MgF2(100) (P4_2/mnm)/RuSi(100) (P2_13) heterojunction | r2SCAN+rVV10 with HSE06 band edges | valence band discontinuity ΔE_v (positive if higher in MgF2) -6.36 eV | conduction band discontinuity ΔE_c (positive if higher in MgF2) 2.58 eV
CsNaTl2Cl4 (Imma) | r2SCAN+rVV10 | n(Cs 5p) per atom summed over filled states 6.0 | Cs 5p-band center vs. VBM (occupied states) -6.93 eV | n(Tl 6s) per atom summed over filled states 1.9 | Tl 6s-band center vs. VBM (occupied states) -3.59 eV | n(Tl 6p) per atom summed over filled states 0.7 | n(Cl 3p) per atom summed over filled states 5.6
DyZn12 (I4/mmm) | DFT-r2SCAN (remark: metallic, and in good metals electrons carry most of the heat) | electronic part of the thermal conductivity at 300 K derived from the electrical resistivity via the W–F law 73 W/(m K) | bulk/shear modulus ratio 1.56 | longitudinal sound velocity 4.70 km/s | transverse wave speed c_T 2.76 km/s | average elastic wave velocity v_m 3.06 km/s | T_D 369 K | κ_L,min 0.93 W/(m K)
Rb2KTlI4 (P2/m) | DFT-HSE06 | calculated bandgap energy 4.2 eV
Sr6PtAu5 (Cmmm) | DFT-r2SCAN | Sr 4d partial density of states at the Fermi level per eV per Sr atom 0.80 | Pt 5d partial density of states at the Fermi level per eV per Pt atom 0.13 | Au 5d partial density of states at the Fermi level per eV per Au atom 0.044
LiNbOsPb (F-43m) | DFT-r2SCAN | softest optical mode frequency at q = 0 (negative if unstable) 149.0 cm^-1 | average ε_∞ 24.39 | long-wavelength refractive index n_∞ averaged over polarisation directions 4.939 | n_e − n_o 0.000
K5Sb2P2 (C2/m) | DFT-r2SCAN | incompressibility 17 GPa
MgHgSn2AsP3 (P1) | DFT-HSE06 | excess enthalpy over a mechanical mixture of I-4 MgHgSn2As4 and I-4 MgHgSn2P4 2.439 meV/atom